Computed values

BaZn₂ (Imma, #74) by r2SCAN -> Fermi-level DOS projected onto Ba 5d orbitals (per eV per Ba atom) 0.89, Fermi-level DOS projected onto Zn 3d orbitals (per eV per Zn atom) 0.005
Cs₃Hg₂CdBr₉ (P3̄m1, #164) by r2SCAN+rVV10 -> Fermi-level DOS projected onto Hg 5d orbitals (per eV per Hg atom) 0.038, Fermi-level DOS projected onto Cd 4d orbitals (per eV per Cd atom) 0.012, Fermi-level DOS projected onto Br 4p orbitals (per eV per Br atom) 0.063
Ba₂LaSnS₅ (Cmc2₁, #36) by r2SCAN+rVV10 -> Fermi-level DOS projected onto Ba 5d orbitals (per eV per Ba atom) 0.008, Fermi-level DOS projected onto La 5d orbitals (per eV per La atom) 0.019, Fermi-level DOS projected onto La 4f orbitals (per eV per La atom) 0.003, Fermi-level DOS projected onto Sn 5s orbitals (per eV per Sn atom) 0.16, Fermi-level DOS projected onto Sn 5p orbitals (per eV per Sn atom) 0.047, Fermi-level DOS projected onto S 3p orbitals (per eV per S atom) 0.040
YRh₃Ge₂ (Imma, #74) by r2SCAN -> Fermi-level DOS projected onto Y 4d orbitals (per eV per Y atom) 0.26, Fermi-level DOS projected onto Rh 4d orbitals (per eV per Rh atom) 0.11, Fermi-level DOS projected onto Ge 4s orbitals (per eV per Ge atom) 0.010, Fermi-level DOS projected onto Ge 4p orbitals (per eV per Ge atom) 0.085